DFT results

* YTiGe (space group I4/mmm): DFT (r2SCAN) net magnetization 0.6 μB per atom
* Li4CrTi3S8 (space group #8): DFT (r2SCAN) ⟨V_Bader⟩(Li) 3.6 Å³, ⟨V_Bader⟩(Cr) 9.6 Å³, ⟨V_Bader⟩(Ti) 9.5 Å³, ⟨V_Bader⟩(S) 25.7 Å³
* Nd3Cu4Ge4 (space group #71): DFT (r2SCAN) Nd 5d orbital occupancy per atom 2.3, EF-referenced center of mass of the occupied Nd 5d partial DOS -2.48 eV, Cu 3d orbital occupancy per atom 9.7, EF-referenced center of mass of the occupied Cu 3d partial DOS -3.02 eV, Ge 4s orbital occupancy per atom 1.4, EF-referenced center of mass of the occupied Ge 4s partial DOS -8.61 eV
* TiOI (space group #59): hybrid DFT (HSE06) calculated smallest valence-to-conduction band separation at the same k-point 1.94 eV, calculated band gap with SOC 1.73 eV
* LiFe(PO4)(OH) (space group #2): hybrid DFT (HSE06) maximum absolute site-projected moment within Fe spheres 4.12 μ_B
* CdAsSe2Cl (space group #12): r²SCAN+rVV10 calculated electronic band gap 1.1 eV
* Be3Hf on an a-Al2O3 substrate: r²SCAN with HSE06 band edges (remark: a learned potential made the glass; doubtful) p-type barrier height 4.63 eV
* scheelite ZrGeO4, +0.75% (001) biaxial strain: rigid-ion Morse (force field) frequency of the lowest Γ-point optical mode (negative values denote imaginary frequencies) 169.4 cm^-1